| Crystal | Space group | Method | Remark | Result |
|---|---|---|---|---|
| alpha-selenium monobromide | - | rev-vdW-DF2 | - | unit-cell volume (16 atoms) 456.9 Å³ |
| Ba2In2Sb3 | C2/m | r2SCAN meta-GGA | - | unit-cell volume (Z = 4) 1018 Å³; volume per atom 36.37 Å³ |
| trigonal Au-Co-Sn compound AuCoSn$_{2}$ | P3m1, no. 156 | DFT (PBEsol) | - | unit-cell volume 228.9 Å³; number of formula units Z 3 |
| Hf2TiPt2NiAl3 | Amm2 | PET-OMat-S (machine-learned potential) | - | unit-cell volume 296.6 Å³; number of atoms in the cell 18; volume per atom 16.48 Å³ |
| hexagonal thorium platinum phosphide ThPtP | P$\bar{6}$m2, no. 187 | r2SCAN meta-GGA | - | unit-cell volume 61.35 Å³; number of formula units Z 1 |
| CsCl-type ZnTi | - | PET-MAD-S 1.6 (machine-learned potential) | - | unit-cell volume 30.63 Å³; number of atoms in the cell 2; volume per atom 15.32 Å³ |
| monoclinic Sn$_{3}$GeSe$_{8}$ | P2/m, no. 10 | PBE+D3(BJ) | - | unit-cell volume (12 atoms) 295.7 Å³ |
| Ca2Ni3O8 | C2/m | r2SCAN+U | - | unit-cell volume 287.3 Å³; number of formula units Z 2; volume per atom 11.05 Å³ |
| tetragonal Li-Zr-Au-Sn compound LiZrAu$_{2}$Sn$_{2}$ | I$\bar{4}$2d, no. 122 | r2SCAN meta-GGA | - | unit-cell volume 531.6 Å³; number of formula units Z 4 |
| rhombohedral bismuth aluminum oxide BiAlO$_{3}$ | R$\bar{3}$c, no. 167 | r2SCAN meta-GGA | - | unit-cell volume (hexagonal axes) 324.7 Å³; number of formula units Z 6 |
| rhombohedral In$_{4}$Ga$_{3}$P$_{5}$As$_{2}$ | R3m, no. 160 | PET-OMAD-S (machine-learned potential) | - | unit-cell volume (hexagonal axes) 1004 Å³; number of atoms in the cell 42 |
| tetragonal Na$_{2}$IBr | P4/mmm, no. 123 | DFT-LDA | - | unit-cell volume (4 atoms) 110.5 Å³; volume per atom 27.62 Å³ |
| tetragonal SnSiO$_{4}$ | I4$_{1}$/amd, no. 141 | PET-OMAD-S (machine-learned potential) | - | unit-cell volume 256.1 Å³; number of atoms in the cell 24 |
| hexagonal barium calcium manganese oxide BaCaMn$_{2}$O$_{6}$ | P$\bar{6}$m2, no. 187 | MACE-MPA-0 (machine-learned potential) | not the ground state | unit-cell volume 134.8 Å³; number of atoms in the cell 10 |
| tetragonal TlAlPo$_{2}$ | I4/mcm, no. 140 | DFT-LDA | - | unit-cell volume 491.2 Å³; number of formula units Z 4 |
| Sc2CoRh3Sn2 | Fmmm | MACE-MPA-0 (machine-learned potential) | - | unit-cell volume 523.5 Å³; number of formula units Z 4 |